Calculated properties

Cr5NiTe8 [P2/m], -1% biaxial strain in the (001) plane; PBEsol+DMFT; calculated band gap: 0.00 eV
Ca2SnS4 [Ama2]; r2SCAN+rVV10; calculated band gap: 3.00 eV [experimental value: Ca2SnS4 (orthorhombic): band gap = 2.32 eV]